Calculated properties

orthorhombic Mn₅Ga in Cmmm, orthorhombic by MACE-MPA-0 (machine-learned potential) (remark: doubtful: it relaxed to a cell whose proportions differ from the given one's by over 8%; without LO-TO splitting) → top zone-centre optical mode 248 cm-1
monoclinic HgCN₂ in P2₁/c, monoclinic, -1.5% biaxial strain parallel to (010) by r²SCAN+rVV10 (remark: without LO-TO splitting) → top zone-centre optical mode 2099 cm-1
hexagonal RbC in P6̄2m, hexagonal by r²SCAN (remark: without LO-TO splitting) → top zone-centre optical mode 1884 cm-1
orthorhombic YScIn₂N₄ in Pmm2, orthorhombic by GGA-PBEsol (remark: without LO-TO splitting) → top zone-centre optical mode 579 cm-1
hexagonal CaCuSb in P6₃/mmc, hexagonal, fixed CaCuAs cell by GGA-PBEsol (remark: without LO-TO splitting) → top zone-centre optical mode 297 cm-1
Ba2Mg2Sb3 in C2/m by r²SCAN+rVV10 (remark: without LO-TO splitting) → top zone-centre optical mode 269 cm-1
Rb2LiAlF6 in P-3m1 by PET-MAD-S 1.6 (machine-learned potential) (remark: without LO-TO splitting) → top zone-centre optical mode 709 cm-1
orthorhombic Ge₈SiC in Imm2, orthorhombic by GGA-PBEsol (remark: without LO-TO splitting) → top zone-centre optical mode 476 cm-1